Simulation summary

Calculations on the Sn–Sr complex (Sn_Hf–Sr_Hf) in monoclinic hafnium oxide (space group P2_1/c) with HSE06 yield an E_bind for Sn_Hf^{0} + Sr_Hf^{2-} → (Sn_Hf–Sr_Hf)^{2-} (positive means attraction) of 0.20 eV.